Computed values

| crystal | symmetry | functional | unit cell volume (Z = 1) [Å³] |
|---|---|---|---|
| NaTlS | #156 | DFT (PBEsol) | 79.26 |